DFT results

- Ru2TiSi [Fm-3m]: r2SCAN, at 300 K with vibrations vibrationally corrected r²SCAN volume at 300 K 13.33 Å^3/atom